Computed values

compound; theory; remark; result
hexagonal silicon nitride (10-10) with a tetragonal germanium dioxide (100) overlayer, coincidence cell 2; r2SCAN+rVV10 with HSE06 band edges; -; "Ev(GeO₂) - Ev(Si₃N₄) -3.11 eV; Ec(GeO₂) - Ec(Si₃N₄) -5.15 eV"
tetragonal cadmium germanium arsenide (110) with a tetragonal silver indium selenide (110) overlayer; r2SCAN+rVV10 with HSE06 band edges; not checked against measurements; "Ev(AgInSe₂) - Ev(CdGeAs₂) -0.51 eV; Ec(AgInSe₂) - Ec(CdGeAs₂) -0.08 eV"
I4/mmm SrO2(001) on R-3m NaInSe2(10-14); r2SCAN+rVV10 with HSE06 band edges; -; "Ev(SrO₂) - Ev(NaInSe₂) -0.54 eV; Ec(SrO₂) - Ec(NaInSe₂) 2.38 eV"
trigonal GST (0001) with an antiperovskite K₃OI (100) overlayer; r2SCAN+rVV10 with HSE06 band edges; -; "Ev(K₃OI) - Ev(Ge₂Sb₂Te₅) -0.265 eV; Ec(K₃OI) - Ec(Ge₂Sb₂Te₅) 1.76 eV"
cubic K₂Pt (111) with an orthorhombic silver(III) oxide (010) overlayer; r2SCAN+rVV10 with HSE06 band edges; -; "Ev(Ag₂O₃) - Ev(K₂Pt) -1.04 eV; Ec(Ag₂O₃) - Ec(K₂Pt) -1.16 eV"
rhombohedral sodium lutetium sulfide (10-14) with a rock-salt potassium fluoride (100) overlayer; r2SCAN+rVV10 with HSE06 band edges; -; "Ev(KF) - Ev(NaLuS₂) -4.43 eV; Ec(KF) - Ec(NaLuS₂) 0.721 eV"
F-43m AlSb(110) on Pna21 LiB3O5(100), fit 2; r2SCAN+rVV10 with HSE06 band edges; -; "Ev(AlSb) - Ev(LiB₃O₅) 4.52 eV; Ec(AlSb) - Ec(LiB₃O₅) -2.35 eV"
tetragonal magnesium fluoride (100) with a cubic argon (111) overlayer, coincidence cell 2; r2SCAN+rVV10 with HSE06 band edges; -; "Ev(Ar) - Ev(MgF₂) 0.596 eV; Ec(Ar) - Ec(MgF₂) 1.38 eV"
F-43m ZnSe(110) on P63/mmc BN(0001); r2SCAN+rVV10 with HSE06 band edges; -; "Ev(ZnSe) - Ev(BN) 0.63 eV; Ec(ZnSe) - Ec(BN) -2.55 eV"
brownmillerite barium indate (100) with a tetragonal SrTiN₂ (001) overlayer; r2SCAN+rVV10 with HSE06 band edges; -; "Ev(SrTiN₂) - Ev(Ba₂In₂O₅) 1.19 eV; Ec(SrTiN₂) - Ec(Ba₂In₂O₅) 0.926 eV"
F-43m LiAlGe(110) on P63/mmc BN(0001); r2SCAN+rVV10 with HSE06 band edges; -; "Ev(LiAlGe) - Ev(BN) 3.13 eV; Ec(LiAlGe) - Ec(BN) -2.06 eV"
tetragonal BaAu₂O₄ (100) with a monoclinic hafnium oxide (10-1) overlayer; r2SCAN+rVV10 with HSE06 band edges; -; "Ev(HfO₂) - Ev(BaAu₂O₄) -0.696 eV; Ec(HfO₂) - Ec(BaAu₂O₄) 1.96 eV"
Fm-3m PbTe(110) on Pm-3m LaAlO3(110); r2SCAN+rVV10 with HSE06 band edges; -; Ev(PbTe) - Ev(LaAlO₃) 2.76 eV
Pn-3m Cu2O(111) on Pnnm RuAs2(010); r2SCAN+rVV10 with HSE06 band edges; -; "Ev(Cu₂O) - Ev(RuAs₂) -0.04 eV; Ec(Cu₂O) - Ec(RuAs₂) 0.91 eV"
zinc-blende beryllium telluride (100) with a tetragonal magnesium silicon arsenide (001) overlayer, coincidence cell 2; r2SCAN+rVV10; not checked against measurements; "Ev(MgSiAs₂) - Ev(BeTe) -0.46 eV; Ec(MgSiAs₂) - Ec(BeTe) -1.05 eV"
I-42d CuInTe2(110) on F-43m LuNiSb(110); r2SCAN+rVV10 with HSE06 band edges; -; "Ev(CuInTe₂) - Ev(LuNiSb) -0.90 eV; Ec(CuInTe₂) - Ec(LuNiSb) -0.41 eV"
orthorhombic scandium aluminate (001) with a tetragonal zirconia (100) overlayer; r2SCAN+rVV10 with HSE06 band edges; -; "Ev(ZrO₂) - Ev(ScAlO₃) -0.338 eV; Ec(ZrO₂) - Ec(ScAlO₃) -1.18 eV"
tetragonal barium calcium tungstate (112) with a perovskite lanthanum lutetium oxide (001) overlayer; r2SCAN+rVV10 with HSE06 band edges; -; "Ev(LaLuO₃) - Ev(Ba₂CaWO₆) 0.607 eV; Ec(LaLuO₃) - Ec(Ba₂CaWO₆) 2.92 eV"
I41/amd BaCu2O2(100) on Fddd Ag2SO4(001), fit 2; r2SCAN+rVV10 with HSE06 band edges; -; "Ev(BaCu₂O₂) - Ev(Ag₂SO₄) 0.770 eV; Ec(BaCu₂O₂) - Ec(Ag₂SO₄) 0.192 eV"
α-BiTaO₄ (010) with a monoclinic hafnium trisulfide (001) overlayer; r2SCAN+rVV10 with HSE06 band edges; -; "Ev(HfS₃) - Ev(BiTaO₄) -0.789 eV; Ec(HfS₃) - Ec(BiTaO₄) -3.07 eV"
Fm-3m LiI(110) on Ia-3 Lu2O3(110); r2SCAN+rVV10 with HSE06 band edges; -; "Ev(LiI) - Ev(Lu₂O₃) 1.20 eV; Ec(LiI) - Ec(Lu₂O₃) 0.446 eV"
rhombohedral gallium oxide (0001) with a cubic lead selenide (111) overlayer; r2SCAN+rVV10 with HSE06 band edges; -; Ev(PbSe) - Ev(Ga₂O₃) 3.54 eV
trigonal CaCd₂Sb₂ (0001) with a cubic silver chloride (100) overlayer; r2SCAN+rVV10 with HSE06 band edges; -; "Ev(AgCl) - Ev(CaCd₂Sb₂) -1.53 eV; Ec(AgCl) - Ec(CaCd₂Sb₂) 0.25 eV"
Fm-3m SrSe(100) on Cmce P(010); r2SCAN+rVV10 with HSE06 band edges; -; "Ev(SrSe) - Ev(P) -0.810 eV; Ec(SrSe) - Ec(P) 1.74 eV"